First-principles data

Calculations on Ba<sub>3</sub>VO<sub>6</sub> (P-1) with DFT (r2SCAN) yield a volume of the conventional unit cell (40 atoms) of 678.8 Å³ and a volume per atom of 16.97 Å³.
Calculations on PtRhTe<sub>6</sub> (R-3) with r2SCAN+rVV10 yield a volume of the unit cell (hexagonal axes) of 603.4 Å³ and a number of atoms in the cell of 24.